crystal  symmetry  system  functional  result
tetragonal lanthanum manganese copper carbide (LaMnCuC)  P4/nmm  -  r2SCAN  energy of formation -0.10 eV/atom
m-HfO2  -  Ag_Hf  HSE06  transition level above valence band (-2/-3) 2.84 eV; transition level below conduction band (-2/-3) 2.87 eV